## In3Al3P2As4 (space group P3m1, No. 156)
r2SCAN results
lowest optical phonon frequency at Γ (imaginary shown as negative): 33.86 1/cm

## Ti2MoPd (space group Fm-3m, No. 225)
r2SCAN results
average Ti Bader charge: 1.29 e
average Mo Bader charge: -0.96 e
average Pd Bader charge: -1.62 e

## Mg3MnTe4 (space group Pmn21, No. 31)
r2SCAN+rVV10 and HSE06 results
44 component of the elastic stiffness tensor in Voigt notation: 10.5 GPa
55 component of the elastic stiffness tensor in Voigt notation: 10.6 GPa
66 component of the elastic stiffness tensor in Voigt notation: 12.0 GPa

## MnI2 (space group P-3m1)
rVV10 results
remark: in its own antiferromagnetic order
net spin moment: 0.00 μB per atom

## Mg6AgAl2 (space group P-62m, No. 189)
r2SCAN results
ε′(633 nm): -30
imaginary part of the dielectric constant at a wavelength of 633 nm: 23

## CaIrZnSn (space group Cmc21, No. 36)
r2SCAN results
ε′(633 nm): -5.6
imaginary part of the dielectric constant at a wavelength of 633 nm: 11

## TiIr2 (space group Cmmm)
r2SCAN results
bulk resistivity times mean free path along the axis where the product is largest: 17.2 ×10⁻¹⁶ Ω m²

## AlB (space group R-3m, No. 166)
PET-OMAD-S (machine-learned potential) results
Hill-averaged shear modulus GH: 85.50 GPa
modulus of elasticity (Hill average): 211.9 GPa
second-order elastic constant C11: 364.9 GPa
second-order elastic constant C12: 41.65 GPa
second-order elastic constant C13: 50.90 GPa
second-order elastic constant C33: 227.7 GPa